tetragonal PaAgSbN (P4/nmm) / r2SCAN meta-GGA / states at the Fermi level per eV per atom of its element (Pa 6d): 0.043 / states at the Fermi level per eV per atom of its element (Pa 5f): 0.28 / states at the Fermi level per eV per atom of its element (Ag 4d): 0.004 / states at the Fermi level per eV per atom of its element (Sb 5s): 0.002 / states at the Fermi level per eV per atom of its element (Sb 5p): 0.015 / states at the Fermi level per eV per atom of its element (N 2p): 0.002
orthorhombic Yb₃Sn₅ (Cmcm) / r2SCAN meta-GGA / states at the Fermi level per eV per atom of its element (Yb 5d): 0.33 / states at the Fermi level per eV per atom of its element (Yb 4f): 0.56 / states at the Fermi level per eV per atom of its element (Sn 5s): 0.031 / states at the Fermi level per eV per atom of its element (Sn 5p): 0.27
Nb5W3 (P4/mmm) / r2SCAN meta-GGA / states at the Fermi level per eV per atom of its element (Nb 4d): 0.70 / states at the Fermi level per eV per atom of its element (W 5d): 0.73
tetragonal Mg₃Cu₄ (I4/mmm) / r2SCAN meta-GGA / states at the Fermi level per eV per atom of its element (Cu 3d): 0.072